the Ta-Mn-Ni compound TaMnNi₄ (F4̄3m, #216) was studied in DFT-r2SCAN, where its cell volume V (Z = 4) equals 290.4 Å³. Within r²SCAN+SOC, the Au-Ga compound AuGa₃ (Pm3̄n, #223) is found to have a cell volume V (8 atoms) of 142.4 Å³. Within DFT-HSE06, Ca5La6Ga18O6SeS36 (P1) is found to have a cell volume V (72 atoms) of 1601 Å³. Within DFT-r2SCAN, Co2NiIn3 (P4/mmm) is found to have a cell volume V of 90.64 Å³ and a number of atoms in the cell of 6. Within DFT-PBEsol, InBPSb (Pmm2, #25) is found to have a cell volume V of 85.94 Å³, a number of formula units Z of 1 and a volume per atom of 21.48 Å³. Ti2SiO6 (I-4) was studied in DFT-r2SCAN, where its cell volume V equals 1612 Å³ and its number of atoms in the cell equals 126. Within SevenNet-l3i5 (machine-learned potential), Sr₂MnReO₆ (strontium manganese rhenium oxide) (Fm3̄m, #225) is found to have a cell volume V of 534.8 Å³ and a number of formula units Z of 4. the Cd-Rh-In compound CdRh₂In (Fm3̄m, #225) was studied in DFT-r2SCAN, where its cell volume V equals 260.4 Å³ and its number of atoms in the cell equals 16. Within DFT-PBEsol, yttrium dicarbide (YC₂) (C2/m, #12) is found to have a cell volume V of 154.2 Å³, a number of atoms in the cell of 12 and a volume per atom of 12.85 Å³. Within DFT-PBEsol, Mg₂TaPt₄Si₃ (magnesium tantalum platinum silicide) (P4̄m2, #115) is found to have a cell volume V of 167.3 Å³ and a number of atoms in the cell of 10. Within DFT-PBEsol, cesium hexachlorotitanate (Cs₂TiCl₆) (Fm3̄m, #225) is found to have a cell volume V (36 atoms) of 1048 Å³. Within MACE-MPA-0 (machine-learned potential), niobium pentoxide (Nb₂O₅) (Pbam, #55) is found to have a cell volume V (Z = 2) of 248.1 Å³. PdC₆ (palladium carbide) (P6/mmm, #191) was studied in r²SCAN+rVV10, where its cell volume V (7 atoms) equals 67.49 Å³. thorium monosulfide (ThS) (Fm3̄m, #225) was studied in DFT-r2SCAN, where its cell volume V equals 187.4 Å³ and its number of atoms in the cell equals 8. MnSc₂O₄(OH) (P1, #1) was studied in r²SCAN+rVV10, where its cell volume V (Z = 2) equals 191.7 Å³ and its volume per atom equals 10.65 Å³. Within DFT-r2SCAN, molybdenum digermanide (MoGe₂) (P4/nmm, #129) is found to have a cell volume V of 95.10 Å³ and a number of formula units Z of 2.